compound; symmetry; functional; bulk modulus K [GPa]
C14H18N2Ni2O14; P-1; r2SCAN+U+rVV10; 33
Sr2AlO4; I4/mmm; r²SCAN; 126